DFT results

compound & symmetry & method & result \\
\hline
HO$_3$PTl & P2$_1$/c & DFT (r2SCAN) & C$_{11}$ 33.0 GPa; C$_{12}$ 14.8 GPa; C$_{13}$ 13.4 GPa; C$_{22}$ 38.9 GPa; C$_{23}$ 19.5 GPa; C$_{33}$ 22.6 GPa \\
Sr$_3$MgAu$_3$ intermetallic & C2/m & DFT (r2SCAN) & C$_{46}$ 1.2 GPa \\